Computed values

Calculations on Ta11W3Pt2Se2 in P4mm with r2SCAN+rVV10 yield a calculated density of 16.29 g/cm^3, an energy relative to the most stable decomposition products of 50 meV atom⁻¹, a crystal binding energy relative to isolated atoms of 7.84 eV atom⁻¹ and a DOS at the Fermi level of 0.54 per eV per atom.